DFT results

* Ba2SrPd2 in P4/mbm: r²SCAN 400–700 nm absorption cross section per volume of a sphere in water in the small-particle limit 23 μm²/μm³, 700–1350 nm absorption cross section per volume of a sphere in water in the small-particle limit 7.2 μm²/μm³
* intermetallic LaYBi2 in R-3m, #166: r2SCAN+rVV10 400–700 nm absorption cross section per volume of a sphere in water in the small-particle limit 11 μm²/μm³, 700–1350 nm absorption cross section per volume of a sphere in water in the small-particle limit 4.4 μm²/μm³